DFT results

- scandium germanide (Sc3Ge) (No. 86): r2SCAN (remark: the magnetic order is undecided) magnetic moment 1.47 μB/formula unit
- CsCuGeS4 (No. 136): r2SCAN total spin moment per formula unit 0.00 μB
- Sc3Ni7P4 (C2/m): r2SCAN total magnetic moment 0.00 μB per formula unit
- manganese antimonide (Mn3Sb2) (No. 132): r2SCAN+rVV10 net magnetic moment 0.00 μB per formula unit